We ran RPBE on a (001) slab of sodium zinc arsenide (NaZnAs) in P4/nmm and found that its DFT (RPBE) adsorption energy for H* is 1.48 eV.
We ran HSE06 on a neutral v$_\text{Ag}$ center in barium cobalt silver nitride (Ba$_2$CoAgN) in P4/mmm (30-atom supercell, elemental reference states) (remark: doubtful: it includes the strain energy of another functional's geometry) and found that its E$_{form}$ is 0.22 eV.
When C8H15N3S in P-1 is calculated with r2SCAN+rVV10, the ΔE$_{hull}$ is 135 meV atom⁻¹, the E$_{coh}$ per atom is 4.35 eV atom⁻¹ and the density is 1.33 g cm⁻³.
We ran PBEsol on a (100) slab of VPd$_2$ intermetallic (t ≈ 12 Å, outermost Pd atoms replaced with Cu) and found that its calculated E$_g$ is 0.00 eV.